Simulation summary

Crystal	Symmetry	Theory	Result
rhombohedral HgMgO2	R-3m	HSE	average electron effective mass 0.43 m_0
BaGa2As2	R-3m	r²SCAN	enthalpy of formation -0.76 eV per atom